{"compound": "CoFeHf2", "space_group": "P4/mmm, #123", "method": "MACE-MPA-0 (machine-learned potential)", "cell volume V (4 atoms) [Å³]": 61.74, "volume per atom [Å³]": 15.43}
{"compound": "MnGe2SeTe2", "space_group": "Immm, #71", "method": "PBEsol", "remark": "not the ground state", "unit cell volume [Å³]": 282.0, "number of atoms in the cell": 12}